Calculations on In2CuMnS4 (space group Amm2, orthorhombic) with DFT-PBEsol yield a cell volume V (16 atoms) of 349.3 Å³.
Calculations on Cu11Mn13O32 (space group C2/m, monoclinic) with r2SCAN+U yield a volume of the conventional unit cell of 1155 Å³, a number of formula units Z of 2 and a volume per atom of 10.31 Å³.
With PET-OMat-S (machine-learned potential), we obtain for Pd2Au6Al (space group C2/m, monoclinic) a unit cell volume (Z = 2) of 305.5 Å³.
With DFT-r2SCAN, we obtain for Y5Co4Cu (space group P4/mmm, tetragonal) a cell volume V (10 atoms) of 197.4 Å³ and a volume per atom of 19.74 Å³.